DFT results

ZnNiCo3O8 (Cm) was studied in r2SCAN+U, where its total magnetic moment per atom equals 0.00 μ_B/atom.
TlTaN2Br6 (Cm) was studied in r2SCAN+rVV10, where its total magnetic moment per atom equals 0.00 μ_B/atom.
Within DFT-HSE06, CaSnSb2Br4 (P21/m) is found to have a calculated E_gap of 1.65 eV.
Ag2Hg2Cd (P-3m1) was studied in r2SCAN+rVV10, where its total magnetic moment per atom equals 0.00 μ_B/atom.
Within DFT-r2SCAN, SrIrAl3 (I4mm) is found to have a ΔHf of -0.55 eV/atom.
orthorhombic Ti3Sn was studied in DFT-r2SCAN, where its magnitude of the spin polarisation P at the Fermi energy equals 0.0 %.
LiLa2H4 (I4/mmm) was studied in DFT-r2SCAN, where its total magnetic moment per atom equals 0.00 μ_B/atom.
Within VASP (PBEsol), niobium-doped MoTe2 with a dopant concentration of 10^20.7 cm⁻³, annealed at 425 °C after growth at 800 °C, an anion share of 0.7 and a hydrogen partial pressure of 10^−3.5 bar is found to have a log10 hole carrier concentration (cm-3) of 20.70, an acceptor level measured from the valence-band edge of 0.0592 eV, a common logarithm of the solubility per cubic centimeter of 21.20 and a supersaturation Δμ of -0.242 eV.
NaMnF4 (P21/c) was studied in DFT-r2SCAN, where its density equals 3.30 g cm⁻³, its ΔE vs. competing phases equals -23 meV atom⁻¹ and its crystal binding energy relative to isolated atoms equals 4.26 eV/atom.
Within HSEsol, BaGa2GeTe6 (P1) is found to have a calculated direct band gap of 1.75 eV and a density of 5.61 g cm⁻³.
Within DFT-PBE, KZnBi (P63/mmc) is found to have a total magnetic moment per atom of 0.00 μ_B/atom.
Within DFT-r2SCAN, BaCuZn2 (R-3m) is found to have a ΔHf of -0.18 eV/atom.